Computed values

We ran r2SCAN on the Ni-Ir compound NiIr [P4/nmm] and found that its shortest Ni–Ni bond length is 2.48 Å and its shortest Ni–Ir bond length is 2.58 Å.